According to r²SCAN+SOC, Ti<sub>3</sub>C<sub>2</sub>Si in P6<sub>3</sub>/mmc has a conventional cell volume (Z = 2) of 144.1 Å³.